Simulation summary

Tl3BiAs2O8 in #164 was studied in r²SCAN shifted to the HSE06 gap+SOC, where its direct absorption onset at α = 1 μm⁻¹ equals 3.71 eV, its calculated onset–gap separation (E_onset − E_gap) equals 0.44 eV, its direct absorption onset at α = 10 μm⁻¹ equals 3.84 eV, its direct optical absorption coefficient α at λ = 589 nm equals 0.00 per μm and its maximum theoretical PV efficiency for a 0.5-micrometer-thick absorber (direct absorption only) equals 0.4 %.
TiCoF6 in #148 was studied in r²SCAN+U shifted to the HSE06 gap, where its direct absorption onset at α = 1 μm⁻¹ equals 3.96 eV, its calculated onset–gap separation (E_onset − E_gap) equals 0.02 eV, its direct absorption onset at α = 10 μm⁻¹ equals 4.01 eV, its direct optical absorption coefficient α at λ = 589 nm equals 0.00 per μm and its maximum theoretical PV efficiency for a 0.5-micrometer-thick absorber (direct absorption only) equals 0.0 %.
Mn2CaRb3Cl9 in #164 was studied in r²SCAN+U+rVV10 shifted to the HSE06 gap, where its direct absorption onset at α = 1 μm⁻¹ equals 5.81 eV, its calculated onset–gap separation (E_onset − E_gap) equals 0.04 eV, its direct absorption onset at α = 10 μm⁻¹ equals 6.17 eV, its direct optical absorption coefficient α at λ = 589 nm equals 0.00 per μm and its maximum theoretical PV efficiency for a 0.5-micrometer-thick absorber (direct absorption only) equals 0.0 %.
Within r²SCAN+rVV10 shifted to the HSE06 gap, C2H4O6P2Sn2 in #14 is found to have a direct absorption onset at α = 1 μm⁻¹ of 5.16 eV, a calculated onset–gap separation (E_onset − E_gap) of 0.42 eV, a direct absorption onset at α = 10 μm⁻¹ of 5.34 eV, a direct optical absorption coefficient α at λ = 589 nm of 0.00 per μm and a maximum theoretical PV efficiency for a 0.5-micrometer-thick absorber (direct absorption only) of 0.0 %.
NbLiSiO5 in #15 was studied in r²SCAN shifted to the HSE06 gap, where its direct absorption onset at α = 1 μm⁻¹ equals 4.95 eV, its calculated onset–gap separation (E_onset − E_gap) equals 0.39 eV, its direct absorption onset at α = 10 μm⁻¹ equals 5.10 eV, its direct optical absorption coefficient α at λ = 589 nm equals 0.00 per μm and its maximum theoretical PV efficiency for a 0.5-micrometer-thick absorber (direct absorption only) equals 0.0 %.
Within r²SCAN+rVV10 shifted to the HSE06 gap, C15H12N2O in #2 is found to have a direct absorption onset at α = 1 μm⁻¹ of 3.50 eV, a calculated onset–gap separation (E_onset − E_gap) of 0.01 eV, a direct absorption onset at α = 10 μm⁻¹ of 3.78 eV, a direct optical absorption coefficient α at λ = 589 nm of 0.00 per μm and a maximum theoretical PV efficiency for a 0.5-micrometer-thick absorber (direct absorption only) of 1.3 %.
C10H12N2O4Zn in #13 was studied in r²SCAN+rVV10 shifted to the HSE06 gap, where its direct absorption onset at α = 1 μm⁻¹ equals 4.69 eV, its calculated onset–gap separation (E_onset − E_gap) equals 0.04 eV, its direct absorption onset at α = 10 μm⁻¹ equals 4.75 eV, its direct optical absorption coefficient α at λ = 589 nm equals 0.00 per μm and its maximum theoretical PV efficiency for a 0.5-micrometer-thick absorber (direct absorption only) equals 0.0 %.
NpYBa2O6 in #12 was studied in r²SCAN shifted to the HSE06 gap, where its direct absorption onset at α = 1 μm⁻¹ equals 4.62 eV, its calculated onset–gap separation (E_onset − E_gap) equals 1.53 eV, its direct absorption onset at α = 10 μm⁻¹ equals 5.63 eV, its direct optical absorption coefficient α at λ = 589 nm equals 0.00 per μm and its maximum theoretical PV efficiency for a 0.5-micrometer-thick absorber (direct absorption only) equals 0.8 %.
Within r²SCAN+rVV10 shifted to the HSE06 gap, NbSeO5 in P1 is found to have a direct absorption onset at α = 1 μm⁻¹ of 4.35 eV, a calculated onset–gap separation (E_onset − E_gap) of 0.15 eV, a direct absorption onset at α = 10 μm⁻¹ of 4.49 eV, a direct optical absorption coefficient α at λ = 589 nm of 0.00 per μm and a maximum theoretical PV efficiency for a 0.5-micrometer-thick absorber (direct absorption only) of 0.0 %.
CuFe2(P2O7)2 in P21/c was studied in r²SCAN+U shifted to the HSE06 gap, where its direct absorption onset at α = 1 μm⁻¹ equals 4.04 eV, its calculated onset–gap separation (E_onset − E_gap) equals 0.18 eV, its direct absorption onset at α = 10 μm⁻¹ equals 4.19 eV, its direct optical absorption coefficient α at λ = 589 nm equals 0.00 per μm and its maximum theoretical PV efficiency for a 0.5-micrometer-thick absorber (direct absorption only) equals 0.0 %.
PbHf3O8 in P2 was studied in r²SCAN shifted to the HSE06 gap, where its direct absorption onset at α = 1 μm⁻¹ equals 4.03 eV, its calculated onset–gap separation (E_onset − E_gap) equals 0.08 eV, its direct absorption onset at α = 10 μm⁻¹ equals 4.35 eV, its direct optical absorption coefficient α at λ = 589 nm equals 0.00 per μm and its maximum theoretical PV efficiency for a 0.5-micrometer-thick absorber (direct absorption only) equals 0.0 %.
Cs2HBr in #160 was studied in r²SCAN+rVV10 shifted to the HSE06 gap, where its direct absorption onset at α = 1 μm⁻¹ equals 4.07 eV, its calculated onset–gap separation (E_onset − E_gap) equals 0.11 eV, its direct absorption onset at α = 10 μm⁻¹ equals 4.75 eV, its direct optical absorption coefficient α at λ = 589 nm equals 0.00 per μm and its maximum theoretical PV efficiency for a 0.5-micrometer-thick absorber (direct absorption only) equals 0.0 %.
Within r²SCAN shifted to the HSE06 gap, Zn2MgBaF8 in #2 is found to have a direct absorption onset at α = 1 μm⁻¹ of 7.59 eV, a calculated onset–gap separation (E_onset − E_gap) of 0.78 eV, a direct absorption onset at α = 10 μm⁻¹ of 8.44 eV, a direct optical absorption coefficient α at λ = 589 nm of 0.00 per μm and a maximum theoretical PV efficiency for a 0.5-micrometer-thick absorber (direct absorption only) of 0.0 %.
Within r²SCAN+rVV10 shifted to the HSE06 gap, SrAs2O4 in #5 is found to have a direct absorption onset at α = 1 μm⁻¹ of 5.21 eV, a calculated onset–gap separation (E_onset − E_gap) of 0.11 eV, a direct absorption onset at α = 10 μm⁻¹ of 5.48 eV, a direct optical absorption coefficient α at λ = 589 nm of 0.00 per μm and a maximum theoretical PV efficiency for a 0.5-micrometer-thick absorber (direct absorption only) of 0.0 %.
HgBiF5 in #15 was studied in r²SCAN shifted to the HSE06 gap, where its direct absorption onset at α = 1 μm⁻¹ equals 4.93 eV, its calculated onset–gap separation (E_onset − E_gap) equals 0.36 eV, its direct absorption onset at α = 10 μm⁻¹ equals 5.41 eV, its direct optical absorption coefficient α at λ = 589 nm equals 0.00 per μm and its maximum theoretical PV efficiency for a 0.5-micrometer-thick absorber (direct absorption only) equals 0.0 %.
Within r²SCAN+rVV10 shifted to the HSE06 gap, C16H14CaN2O4 in #15 is found to have a direct absorption onset at α = 1 μm⁻¹ of 3.62 eV, a calculated onset–gap separation (E_onset − E_gap) of 0.00 eV, a direct absorption onset at α = 10 μm⁻¹ of 3.65 eV, a direct optical absorption coefficient α at λ = 589 nm of 0.00 per μm and a maximum theoretical PV efficiency for a 0.5-micrometer-thick absorber (direct absorption only) of 0.8 %.
NdKS2 in #166 was studied in r²SCAN+rVV10 shifted to the HSE06 gap (remark: 4f levels left out), where its direct absorption onset at α = 1 μm⁻¹ equals 3.65 eV, its calculated onset–gap separation (E_onset − E_gap) equals 0.53 eV, its direct absorption onset at α = 10 μm⁻¹ equals 3.76 eV, its direct optical absorption coefficient α at λ = 589 nm equals 0.00 per μm and its maximum theoretical PV efficiency for a 0.5-micrometer-thick absorber (direct absorption only) equals 0.6 %.
Cs2MnTe2 in Ibam was studied in r²SCAN+rVV10 shifted to the HSE06 gap, where its direct absorption onset at α = 1 μm⁻¹ equals 3.35 eV, its calculated onset–gap separation (E_onset − E_gap) equals 0.19 eV, its direct absorption onset at α = 10 μm⁻¹ equals 3.44 eV, its direct optical absorption coefficient α at λ = 589 nm equals 0.00 per μm and its maximum theoretical PV efficiency for a 0.5-micrometer-thick absorber (direct absorption only) equals 1.8 %.
Within r²SCAN+U shifted to the HSE06 gap, TaHfFeO6 in #102 is found to have a direct absorption onset at α = 1 μm⁻¹ of 3.94 eV, a calculated onset–gap separation (E_onset − E_gap) of 0.31 eV, a direct absorption onset at α = 10 μm⁻¹ of 4.24 eV, a direct optical absorption coefficient α at λ = 589 nm of 0.00 per μm and a maximum theoretical PV efficiency for a 0.5-micrometer-thick absorber (direct absorption only) of 0.1 %.
Within r²SCAN+rVV10 shifted to the HSE06 gap, NaPb2SbBr8 in P2/m is found to have a direct absorption onset at α = 1 μm⁻¹ of 3.03 eV, a calculated onset–gap separation (E_onset − E_gap) of 0.36 eV, a direct absorption onset at α = 10 μm⁻¹ of 3.12 eV, a direct optical absorption coefficient α at λ = 589 nm of 0.00 per μm and a maximum theoretical PV efficiency for a 0.5-micrometer-thick absorber (direct absorption only) of 3.6 %.
C7H6N4O2 in #14 was studied in r²SCAN+rVV10 shifted to the HSE06 gap, where its direct absorption onset at α = 1 μm⁻¹ equals 3.37 eV, its calculated onset–gap separation (E_onset − E_gap) equals 0.02 eV, its direct absorption onset at α = 10 μm⁻¹ equals 3.63 eV, its direct optical absorption coefficient α at λ = 589 nm equals 0.00 per μm and its maximum theoretical PV efficiency for a 0.5-micrometer-thick absorber (direct absorption only) equals 1.8 %.
Eu(CH3ON)2(HCO2)3 in #5 was studied in r²SCAN shifted to the HSE06 gap, where its direct absorption onset at α = 1 μm⁻¹ equals 3.17 eV, its calculated onset–gap separation (E_onset − E_gap) equals 0.01 eV, its direct absorption onset at α = 10 μm⁻¹ equals 3.35 eV, its direct optical absorption coefficient α at λ = 589 nm equals 0.00 per μm and its maximum theoretical PV efficiency for a 0.5-micrometer-thick absorber (direct absorption only) equals 2.9 %.
Within r²SCAN+rVV10 shifted to the HSE06 gap, Ge2OF4 in #9 is found to have a direct absorption onset at α = 1 μm⁻¹ of 5.37 eV, a calculated onset–gap separation (E_onset − E_gap) of 0.22 eV, a direct absorption onset at α = 10 μm⁻¹ of 5.62 eV, a direct optical absorption coefficient α at λ = 589 nm of 0.00 per μm and a maximum theoretical PV efficiency for a 0.5-micrometer-thick absorber (direct absorption only) of 0.0 %.
Within r²SCAN shifted to the HSE06 gap, dysprosium orthoaluminate in #62 (remark: 4f levels left out) is found to have a direct absorption onset at α = 1 μm⁻¹ of 7.72 eV, a calculated onset–gap separation (E_onset − E_gap) of 0.27 eV, a direct absorption onset at α = 10 μm⁻¹ of 8.12 eV, a direct optical absorption coefficient α at λ = 589 nm of 0.00 per μm and a maximum theoretical PV efficiency for a 0.5-micrometer-thick absorber (direct absorption only) of 0.0 %.
Tl3Rb2CsBr6 in #12 was studied in r²SCAN+rVV10 shifted to the HSE06 gap, where its direct absorption onset at α = 1 μm⁻¹ equals 4.36 eV, its calculated onset–gap separation (E_onset − E_gap) equals 0.38 eV, its direct absorption onset at α = 10 μm⁻¹ equals 4.91 eV, its direct optical absorption coefficient α at λ = 589 nm equals 0.00 per μm and its maximum theoretical PV efficiency for a 0.5-micrometer-thick absorber (direct absorption only) equals 0.0 %.
Within r²SCAN shifted to the HSE06 gap, silver bismuth tungstate in #12 is found to have a direct absorption onset at α = 1 μm⁻¹ of 4.05 eV, a calculated onset–gap separation (E_onset − E_gap) of 0.14 eV, a direct absorption onset at α = 10 μm⁻¹ of 4.50 eV, a direct optical absorption coefficient α at λ = 589 nm of 0.00 per μm and a maximum theoretical PV efficiency for a 0.5-micrometer-thick absorber (direct absorption only) of 0.0 %.
Cs3Ba2PuO6 in C2/m was studied in r²SCAN shifted to the HSE06 gap, where its direct absorption onset at α = 1 μm⁻¹ equals 4.09 eV, its calculated onset–gap separation (E_onset − E_gap) equals 1.01 eV, its direct absorption onset at α = 10 μm⁻¹ equals 5.14 eV, its direct optical absorption coefficient α at λ = 589 nm equals 0.00 per μm and its maximum theoretical PV efficiency for a 0.5-micrometer-thick absorber (direct absorption only) equals 0.5 %.
Within r²SCAN+rVV10 shifted to the HSE06 gap, C4H4N6S4Zn in #19 is found to have a direct absorption onset at α = 1 μm⁻¹ of 4.18 eV, a calculated onset–gap separation (E_onset − E_gap) of 0.04 eV, a direct absorption onset at α = 10 μm⁻¹ of 4.43 eV, a direct optical absorption coefficient α at λ = 589 nm of 0.00 per μm and a maximum theoretical PV efficiency for a 0.5-micrometer-thick absorber (direct absorption only) of 0.0 %.
Within r²SCAN+rVV10 shifted to the HSE06 gap, C6H7N3OS in P-1 is found to have a direct absorption onset at α = 1 μm⁻¹ of 3.11 eV, a calculated onset–gap separation (E_onset − E_gap) of 0.03 eV, a direct absorption onset at α = 10 μm⁻¹ of 3.18 eV, a direct optical absorption coefficient α at λ = 589 nm of 0.00 per μm and a maximum theoretical PV efficiency for a 0.5-micrometer-thick absorber (direct absorption only) of 3.4 %.
NaCs2SbF6 in #166 was studied in r²SCAN shifted to the HSE06 gap, where its direct absorption onset at α = 1 μm⁻¹ equals 5.37 eV, its calculated onset–gap separation (E_onset − E_gap) equals 0.04 eV, its direct absorption onset at α = 10 μm⁻¹ equals 5.41 eV, its direct optical absorption coefficient α at λ = 589 nm equals 0.00 per μm and its maximum theoretical PV efficiency for a 0.5-micrometer-thick absorber (direct absorption only) equals 0.0 %.
NaHfO5As in #15 was studied in r²SCAN shifted to the HSE06 gap, where its direct absorption onset at α = 1 μm⁻¹ equals 5.36 eV, its calculated onset–gap separation (E_onset − E_gap) equals 0.35 eV, its direct absorption onset at α = 10 μm⁻¹ equals 6.54 eV, its direct optical absorption coefficient α at λ = 589 nm equals 0.00 per μm and its maximum theoretical PV efficiency for a 0.5-micrometer-thick absorber (direct absorption only) equals 0.0 %.
Within r²SCAN shifted to the HSE06 gap, MgSr3H8 in #186 is found to have a direct absorption onset at α = 1 μm⁻¹ of 4.43 eV, a calculated onset–gap separation (E_onset − E_gap) of 0.43 eV, a direct absorption onset at α = 10 μm⁻¹ of 4.61 eV, a direct optical absorption coefficient α at λ = 589 nm of 0.00 per μm and a maximum theoretical PV efficiency for a 0.5-micrometer-thick absorber (direct absorption only) of 0.0 %.